Calculated properties

Formula & Symmetry & Case & Functional & Result & measured \\
\hline
TaNb$_{2}$Au$_{6}$ & R-3m, #166 & at 4 GPa & PBEsol+DMFT & γ 6.840 mJ/(mol K²) & - \\
UO$_{2}$Cl$_{2}$ & Pnma, #62 & - & r2SCAN meta-GGA & Cv (T = 50 K) 34.0 J/(mol K); Cv (T = 100 K) 67.5 J/(mol K); Cv (T = 200 K) 95.5 J/(mol K); Cv (T = 298 K) 106.0 J/(mol K); Cv (T = 600 K) 118.0 J/(mol K); Cv (T = 1000 K) 122.0 J/(mol K) & heat capacity = 25.8 cal/(mol K) (298 K) \\